Simulation summary

amorphous Co51B32Fe17
functional: r2SCAN meta-GGA
remark: a learned potential made the glass
harmonic heat capacity (500 K): 0.537 J/(g K)
harmonic heat capacity (600 K): 0.550 J/(g K)

AlSiOx glass (Al:Si = 52:48)
functional: r2SCAN+rVV10
remark: a learned potential made the glass
harmonic heat capacity (100 K): 0.251 J/(g K)
harmonic heat capacity (150 K): 0.413 J/(g K)
harmonic heat capacity (200 K): 0.552 J/(g K)
harmonic heat capacity (250 K): 0.667 J/(g K)
harmonic heat capacity (300 K): 0.762 J/(g K)
harmonic heat capacity (400 K): 0.901 J/(g K)

SnInZnGaOx glass (Sn:In:Zn:Ga = 29:28:25:18)
functional: r2SCAN+rVV10
remark: a learned potential made the glass
harmonic heat capacity (500 K): 0.473 J/(g K)
harmonic heat capacity (600 K): 0.488 J/(g K)

boron aluminum oxide glass (Al/(B+Al) = 0.4)
functional: r2SCAN+rVV10
remark: a learned potential made the glass
harmonic heat capacity (500 K): 1.13 J/(g K)
harmonic heat capacity (600 K): 1.22 J/(g K)